{"formula": "tetragonal RuRh₂In₄", "sg": "I4/mmm", "xc": "r2SCAN", "reflectance at a wavelength of 450 nm [%]": 46, "reflectance at a wavelength of 550 nm [%]": 56, "reflectance at a wavelength of 633 nm [%]": 58, "reflectance at a wavelength of 650 nm [%]": 58}
{"formula": "tetragonal Y₃RuZn₂", "sg": "P4/mmm", "xc": "r2SCAN", "reflectance at a wavelength of 450 nm [%]": 45, "reflectance at a wavelength of 550 nm [%]": 52, "reflectance at a wavelength of 633 nm [%]": 51, "reflectance at a wavelength of 650 nm [%]": 50}
{"formula": "FeIr2Al4", "sg": "R-3m", "xc": "r2SCAN", "reflectance at a wavelength of 450 nm [%]": 43, "reflectance at a wavelength of 550 nm [%]": 55, "reflectance at a wavelength of 633 nm [%]": 62, "reflectance at a wavelength of 650 nm [%]": 62}
{"formula": "monoclinic Y₄SiBiSe₂", "sg": "P2/m", "xc": "r2SCAN+rVV10", "reflectance at a wavelength of 450 nm [%]": 34, "reflectance at a wavelength of 550 nm [%]": 35, "reflectance at a wavelength of 633 nm [%]": 37, "reflectance at a wavelength of 650 nm [%]": 37}
{"formula": "PtSnS3", "sg": "Pnma", "xc": "r2SCAN+rVV10", "reflectance at a wavelength of 450 nm [%]": 43, "reflectance at a wavelength of 550 nm [%]": 43, "reflectance at a wavelength of 633 nm [%]": 40, "reflectance at a wavelength of 650 nm [%]": 39}
{"formula": "hexagonal Ti₂RhPdAl₂", "sg": "P6̄m2", "xc": "r2SCAN", "reflectance at a wavelength of 450 nm [%]": 57, "reflectance at a wavelength of 550 nm [%]": 57, "reflectance at a wavelength of 633 nm [%]": 59, "reflectance at a wavelength of 650 nm [%]": 59}
{"formula": "cubic CaScAgAu", "sg": "F4̄3m", "xc": "r2SCAN", "reflectance at a wavelength of 450 nm [%]": 42, "reflectance at a wavelength of 550 nm [%]": 50, "reflectance at a wavelength of 633 nm [%]": 58, "reflectance at a wavelength of 650 nm [%]": 59}